Within r2SCAN meta-GGA, Cd4Pd2GaAl in P-6m2 (+1.2% biaxial strain in the (0001) plane) is found to have a lattice strain Δd/d_0 of the (0001) planes of -0.921 %.
Within r2SCAN+D3(BJ), Te3As4 in R-3m (+2.4% biaxial strain in the (0001) plane) is found to have a lattice strain Δd/d_0 of the (0001) planes of -3.032 %.
Ga6N2P3As in P3m1 (+2% biaxial strain in the (0001) plane) was studied in r2SCAN meta-GGA, where its lattice strain Δd/d_0 of the (0001) planes equals -0.822 %.